Compound, Space group, Theory, Result
PdPtAuTe4, Imma, r2SCAN+rVV10, "abs. cross section per particle volume (small sphere in water, 400–700 nm) 18 μm²/μm³; abs. cross section per particle volume (small sphere in water, 700–1350 nm) 6.3 μm²/μm³"
Ba3Sr4Ca, Immm, DFT-r2SCAN, bulk modulus −V(∂P/∂V) 11.2 GPa